[r2SCAN meta-GGA] wurtz-kesterite Ag2S4SiZn: n(Ag 4d) per atom summed over filled states = 9.9, occupied Ag 4d band centre relative to the VBM = -2.78 eV, n(Zn 3d) per atom summed over filled states = 10, occupied Zn 3d band centre relative to the VBM = -6.59 eV, n(Si 3p) per atom summed over filled states = 2.2, n(S 3p) per atom summed over filled states = 4.9